{"compound": "Ti10AuSn6", "space_group": "P-31m", "method": "DFT-r2SCAN", "magnetic moment [μB/atom]": 0.31}
{"compound": "CeRu4Sn6", "space_group": "I-42m", "method": "DFT-r2SCAN", "magnetic moment [μB/atom]": 0.00}
{"compound": "C15 Laves phase CeIr2", "method": "AM05", "magnetic moment [μB/atom]": 0.00}
{"compound": "NiPt3O6", "space_group": "Cmmm", "method": "r²SCAN+U", "magnetic moment [μB/atom]": 0.00}